First-principles data

At the HISS level, CdSe₂Te₂Zn₃ (112̄0) (R3m) (4.2 Å film) shows a computed bandgap of 3.42 eV. According to HSE06+D3, α-Na₃S₄Sb has a computed bandgap of 3.15 eV. According to hybrid DFT (HSE06), Ga3AlPAs3 (Pmm2) (+3% uniaxial strain along [100], other dimensions held) has a computed bandgap of 1.66 eV. According to rVV10+SOC, Cl₆MgSbTl (P312) (remark: doubtful: it relaxed to a cell whose proportions differ from the given one's by over 8%) has a computed bandgap of 2.70 eV. At the r²SCAN+rVV10 level, HfInTe₂ (R3m) shows a computed bandgap of 0.00 eV. At the hybrid DFT (HSE06) level, Ag₂Cd₂GaIn (Pm) (+3.6% biaxial strain in the (001) plane, other dimensions held) (remark: doubtful: it relaxed to a cell whose proportions differ from the given one's by over 8%) shows a computed bandgap of 0.00 eV. According to hybrid DFT (HSE06), CoFe₂Ni₄Pt (P4/mmm) has a computed bandgap of 0.00 eV. According to DFT (r2SCAN), Ga₂NbRh (P4/mmm) has a computed bandgap of 0.00 eV. According to BLYP+D3, Ag₃AsS₄ (Pmn2₁) has a computed bandgap of 0.59 eV. According to DFT-PBEsol, As₂Sc₃ (R3̄m) has a computed bandgap of 0.00 eV. According to HSE06+D3(BJ), WHfS4 (P-6m2) has a computed bandgap of 0.00 eV. At the HSE12s level, GeLiPSe (R3m) shows a computed bandgap of 0.89 eV.